Rb₃Mn₂Br₈ [#166]
functional: r2SCAN+U+rVV10
calculated whole band gap of the insulating spin: 4.69 eV

CaRhPdP₂ [#119]
functional: r²SCAN
nearest neighbours (P–P): 2.17 Å
nearest neighbours (Pd–P): 2.44 Å
nearest neighbours (Rh–P): 2.44 Å
nearest neighbours (Ca–P): 3.07 Å

InSbO₄ [#109]
functional: HSE
calculated band gap: 2.21 eV

Mn₂Ir₃Zn [#123], at the lattice parameters of W₂Ir₃Zn
functional: PBEsol+DMFT
largest lasting moment of a d shell in the paramagnet: 2.913 μB
largest instantaneous moment of a d shell: 3.245 μB